First-principles data

tetragonal CuAl₃P₂Se₂ [P-4m2, No. 115], -1% equibiaxial strain in (001) by AM05 (remark: doubtful) -> mean clamped-ion dielectric constant 8.106, orientationally averaged refractive index in the long-wavelength limit 2.847
rh-In₂O₃ by HLE16 -> mean clamped-ion dielectric constant 3.937, orientationally averaged refractive index in the long-wavelength limit 1.984 [experimental value: In2O3 (Ia-3): electronic permittivity 4.08 (single crystal), refractive index 1.95 (at 1250 nm)]
MgZn2In2O6 [R3m], +2% biaxial strain in the (11-20) plane, other dimensions held by DFT-PBEsol (remark: doubtful) -> mean clamped-ion dielectric constant 4.813, orientationally averaged refractive index in the long-wavelength limit 2.194
orthorhombic BaPb₃S₄ [Cmmm, No. 65], -0.8% uniaxial deformation along [010] by DFT-PBEsol (remark: doubtful) -> mean clamped-ion dielectric constant 12.14, orientationally averaged refractive index in the long-wavelength limit 3.484
cubic CsNa₂P [Fm-3m, No. 225] by DFT-PBEsol (remark: doubtful) -> mean clamped-ion dielectric constant 8.462, orientationally averaged refractive index in the long-wavelength limit 2.909
CsH2I [Pmmn] by AM05 -> mean clamped-ion dielectric constant 2.758, orientationally averaged refractive index in the long-wavelength limit 1.661
monoclinic RuBiSe [P2₁/c, No. 14] by DFT-PBEsol (remark: doubtful) -> mean clamped-ion dielectric constant 29.47, average lattice thermal conductivity at 300 K 12.10 W/(m·K), average lattice thermal conductivity of the isotopically pure crystal at 300 K 12.31 W/(m·K), orientationally averaged refractive index in the long-wavelength limit 5.429
tetragonal InPO₄ [I4₁/amd, No. 141] by HLE16 -> mean clamped-ion dielectric constant 2.974, orientationally averaged refractive index in the long-wavelength limit 1.724, double refraction (n_e − n_o) 0.083 [experimental value: InPO4 (orthorhombic, Cmcm): refractive index 1.608 (least principal value)]
rhombohedral Ba₂TlIO₆ [R-3, No. 148] by AM05 -> mean clamped-ion dielectric constant 4.692, orientationally averaged refractive index in the long-wavelength limit 2.166, double refraction (n_e − n_o) -0.073
triclinic Cs₃RbPd₂TeSe₃ [P1, No. 1] by DFT-r2SCAN (remark: doubtful: the k-mesh, or the interpolation on it, may be too coarse) -> mean clamped-ion dielectric constant 5.970
monoclinic CdZn₅SSe₅ [Cm, No. 8], +2.4% shear, axes [001] and [010] by DFT-PBEsol (remark: doubtful) -> mean clamped-ion dielectric constant 7.155, orientationally averaged refractive index in the long-wavelength limit 2.675
rhombohedral NaLaLiInCl₆ [R3, No. 146] by DFT-r2SCAN -> mean clamped-ion dielectric constant 3.069, orientationally averaged refractive index in the long-wavelength limit 1.752, double refraction (n_e − n_o) -0.046